Simulation summary

Crystal, System, Theory, Remark, Result
a-O₆₆.₆₇Zr₃₃.₃₃, "carbon replacing oxygen (C_{O}), mean of the individual site values", HSE06, this method failed its lab check; a learned potential made the glass, Hubbard correlation energy U_eff of the center with charge +1 0.09 eV; Hubbard correlation energy U_eff of the center with charge 0 0.25 eV; Hubbard correlation energy U_eff of the center with charge -1 -0.47 eV
amorphous InGaZnO4, "C on O's site, mean over sites", HSE06, this method failed its lab check; a learned potential made the glass, Hubbard correlation energy U_eff of the center with charge +1 -0.05 eV; Hubbard correlation energy U_eff of the center with charge 0 0.38 eV; Hubbard correlation energy U_eff of the center with charge -1 -0.29 eV
a-Si₀.₄₂₈₆N₀.₅₇₁₄, "thallium replacing silicon (Tl_{Si}), mean of the individual site values", HSE06, this method failed its lab check in oxides; a learned potential made the glass, Hubbard correlation energy U_eff of the center with charge -2 -0.68 eV
a-O₆₀Sn₂₀Zn₂₀, "tin monovacancy (V_{Sn}), mean of the individual site values", HSE06, this method failed its lab check; a learned potential made the glass, Hubbard correlation energy U_eff of the center with charge -3 -0.47 eV